First-principles data

Calculations on Ga4V3 (P4/nmm, #129) with DFT-r2SCAN yield a formation energy relative to the convex hull of 44 meV/atom, a cohesive energy of the solid of 3.88 eV/atom, a density of states at the Fermi energy of 0.33 per eV per atom, a bare electronic specific heat coefficient γ of 5.53 mJ/(mol K²) and a density of 6.89 g/cm³.

With DFT-r2SCAN, we obtain for Al2ZnTi3 (Cmmm, #65) a formation energy relative to the convex hull of 0.0 meV/atom, a cohesive energy of the solid of 4.17 eV/atom, a density of states at the Fermi energy of 0.32 per eV per atom, a bare electronic specific heat coefficient γ of 4.56 mJ/(mol K²) and a density of 4.55 g/cm³.

Calculations on Ti4GeSi7 (P-1) with DFT-r2SCAN yield a C_V,m at 50 K of 20 J/(mol K), a C_V,m at 100 K of 102 J/(mol K), a C_V,m at 200 K of 215 J/(mol K), a C_V,m at 298 K of 256 J/(mol K), a C_V,m at 600 K of 288 J/(mol K) and a C_V,m at 1000 K of 295 J/(mol K).

With PBEsol+DMFT, we obtain for WNb (Cmme, #67) a γ of 3.060 mJ/(mol K²).

Calculations on AgLaBaS3 (Pnma, #62) with r2SCAN+rVV10 yield a C_V,m at 50 K of 53.4 J/(mol K), a C_V,m at 100 K of 100.2 J/(mol K), a C_V,m at 200 K of 132.6 J/(mol K), a C_V,m at 298 K of 141.6 J/(mol K), a C_V,m at 600 K of 147.6 J/(mol K) and a C_V,m at 1000 K of 148.8 J/(mol K).

Calculations on Zn4Ag3MgLa2 (P-4m2, #115) with DFT-r2SCAN yield a formation energy relative to the convex hull of 73 meV/atom, a cohesive energy of the solid of 2.66 eV/atom, a density of states at the Fermi energy of 0.65 per eV per atom, a bare electronic specific heat coefficient γ of 15.2 mJ/(mol K²) and a density of 6.91 g/cm³.

Calculations on Cu6SnWSe8 (F-43m) with DFT-r2SCAN yield a C_V,m at 50 K of 139 J/(mol K), a C_V,m at 100 K of 270 J/(mol K), a C_V,m at 200 K of 357 J/(mol K), a C_V,m at 298 K of 379 J/(mol K), a C_V,m at 600 K of 394 J/(mol K) and a C_V,m at 1000 K of 397 J/(mol K).

With PBEsol+DMFT, we obtain for Ru2CoIr12 (I4/m, #87) a γ of 40.30 mJ/(mol K²).

Calculations on CoTiSi (P4/nmm, #129) (P = 15 GPa) with PBEsol+DMFT yield a γ of 7.092 mJ/(mol K²).

Calculations on ZnY4N2S (P-6m2, #187) with DFT-r2SCAN yield a formation energy relative to the convex hull of 113 meV/atom, a cohesive energy of the solid of 5.35 eV/atom, a density of states at the Fermi energy of 0.28 per eV per atom, a bare electronic specific heat coefficient γ of 5.28 mJ/(mol K²) and a density of 5.31 g/cm³.

Calculations on ScLaCa2S4 (P2/m, #10) with DFT-r2SCAN yield a formation energy relative to the convex hull of 98 meV/atom, a cohesive energy of the solid of 5.26 eV/atom, a density of states at the Fermi energy of 0.43 per eV per atom, a bare electronic specific heat coefficient γ of 8.08 mJ/(mol K²) and a density of 3.65 g/cm³.

Calculations on AlMg4La5 (P4/mmm, #123) with DFT-r2SCAN yield a formation energy relative to the convex hull of 17 meV/atom, a cohesive energy of the solid of 3.19 eV/atom, a density of states at the Fermi energy of 0.79 per eV per atom, a bare electronic specific heat coefficient γ of 18.6 mJ/(mol K²) and a density of 4.42 g/cm³.